formula, symmetry, theory, result
MnPt2Au6, C2/m, r2SCAN, resistivity times mean free path along worst axis 17.2 ×10⁻¹⁶ Ω m²
La3Ga3Mo2O12, Ia-3d, HSE06, formation energy -2.55 eV per atom